Computed values

- trigonal SrPb2Te3 [P-3m1]: vdW-DF2 unit cell volume 237.7 Å³, number of formula units Z 1
- hexagonal LaGa2 [P6/mmm]: PBEsol unit cell volume 69.27 Å³, number of formula units Z 1
- CaCuFeP2 [I-4m2]: PBEsol (remark: not the ground state) unit cell volume (Z = 2) 144.2 Å³
- TiNbN2 [P63/mmc]: r2SCAN unit cell volume (Z = 2) 80.72 Å³
- monoclinic Sr2(PO4)I [P21/c]: r2SCAN unit cell volume 639.4 Å³, number of atoms in the cell 32
- orthorhombic ordered W0.5Mo0.5N [Pmma]: PBEsol (remark: doubtful: the cells may differ in a second way, such as a distortion that only some of them made, so their differences needn't come from the stated change) unit cell volume (8 atoms) 78.88 Å³
- cubic NiSi2 [Fm-3m]: LDA unit cell volume (Z = 4) 154.2 Å³
- Si6Ge5C [P1]: GFN1-xTB (tight binding) unit cell volume 542.9 Å³, number of formula units Z 2
- FeCo2Si3 [Cmmm]: r2SCAN unit cell volume 124.7 Å³, number of formula units Z 2
- rhombohedral In2Al5P3As4 [R3m]: r2SCAN unit cell volume (hexagonal axes, Z = 3) 980.0 Å³
- triclinic Rb2Ga2Br5Cl [P1]: LDA unit cell volume 322.6 Å³, number of formula units Z 1
- tetragonal SrLaYAg [P4mm]: PBEsol unit cell volume 125.5 Å³, number of formula units Z 1